{"formula": "ZnRu", "sg": "No. 129", "xc": "DFT-LDA", "cell volume V (Z = 2) [Å³]": 51.92}
{"formula": "CoMo5W2", "sg": "No. 47", "xc": "DFT (PBEsol)", "volume of the unit cell (Z = 1) [Å³]": 118.8, "volume per atom [Å³]": 14.86}
{"formula": "Sc5UC5", "sg": "No. 12", "xc": "r2SCAN meta-GGA", "unit cell volume [Å³]": 322.3, "number of formula units Z": 2}
{"formula": "ZrHoN2", "sg": "No. 166", "xc": "r2SCAN meta-GGA", "volume of the conventional unit cell (hexagonal axes) [Å³]": 155.9, "number of atoms in the cell": 12, "volume per atom [Å³]": 12.99}
{"formula": "Co2LaAsN", "sg": "No. 63", "xc": "r2SCAN meta-GGA", "conventional cell volume [Å³]": 292.4, "number of atoms in the cell": 20}
{"formula": "ordered MoSn1.5Ge0.5", "sg": "No. 42", "xc": "DFT (PBEsol)", "cell volume (24 atoms) [Å³]": 464.4}
{"formula": "Sn4MoRe3W4", "sg": "No. 38", "xc": "r²SCAN+rVV10", "unit cell volume [Å³]": 435.1, "number of formula units Z": 2}
{"formula": "Cu2CsCl3", "sg": "No. 63", "xc": "r²SCAN+rVV10", "volume of the conventional unit cell [Å³]": 586.8, "number of atoms in the cell": 24}
{"formula": "Al3IrMg2", "sg": "No. 194", "xc": "DFT (PBEsol)", "unit cell volume (Z = 2) [Å³]": 199.0, "volume per atom [Å³]": 16.59}
{"formula": "AlC3NS2Cl5", "sg": "No. 2", "xc": "r²SCAN+rVV10", "conventional cell volume [Å³]": 518.2, "number of atoms in the cell": 24}
{"formula": "ordered Ba1.75Sr0.25GeAs2", "sg": "No. 1", "xc": "r2SCAN meta-GGA", "cell volume [Å³]": 626.5, "number of atoms in the cell": 20}
{"formula": "ordered W0.5Mo0.5STe", "sg": "No. 187", "xc": "rVV10", "volume of the unit cell [Å³]": 133.3, "number of atoms in the cell": 6}
{"formula": "SnNi2Mg6", "sg": "No. 71", "xc": "r2SCAN meta-GGA", "unit cell volume (36 atoms) [Å³]": 687.2}
{"formula": "ZnBeSe2", "sg": "No. 160", "xc": "PET-MAD-S 1.6 (machine-learned potential)", "cell volume V (hexagonal axes) [Å³]": 239.1, "number of atoms in the cell": 12}
{"formula": "Zn3S2Se", "sg": "P31m", "xc": "Stillinger-Weber (force field)", "cell volume [Å³]": 252.0, "number of atoms in the cell": 12, "volume per atom [Å³]": 21.00}
{"formula": "ScKTe2", "sg": "No. 166", "xc": "PET-OMat-S (machine-learned potential)", "cell volume (hexagonal axes) [Å³]": 396.9, "number of formula units Z": 3}
{"formula": "rutile-type copper difluoride", "sg": "No. 136", "xc": "PET-OMat-S (machine-learned potential)", "unit cell volume [Å³]": 69.45, "number of formula units Z": 2}
{"formula": "B2 AlPd", "sg": "No. 221", "xc": "r2SCAN meta-GGA", "unit cell volume (Z = 1) [Å³]": 28.42}
{"formula": "CsCl-type rubidium iodide", "xc": "DFT (PBEsol)", "unit cell volume [Å³]": 82.43, "number of atoms in the cell": 2}
{"formula": "NiScAs", "sg": "No. 216", "xc": "r2SCAN meta-GGA", "unit-cell volume (Z = 4) [Å³]": 194.4}
{"formula": "C15 Pt2La", "sg": "Fd-3m", "xc": "PET-MAD-S 1.6 (machine-learned potential)", "unit-cell volume [Å³]": 480.7, "number of atoms in the cell": 24, "volume per atom [Å³]": 20.03}
{"formula": "GaAlRh4FeAg", "sg": "No. 119", "xc": "DFT (PBEsol)", "unit-cell volume [Å³]": 438.6, "number of formula units Z": 4}
{"formula": "Pd3Rb2Te4", "sg": "No. 70", "xc": "r2SCAN meta-GGA", "unit cell volume (72 atoms) [Å³]": 2313}
{"formula": "Al3N2P", "sg": "No. 36", "xc": "PET-OMAD-S (machine-learned potential)", "unit-cell volume (Z = 4) [Å³]": 312.1}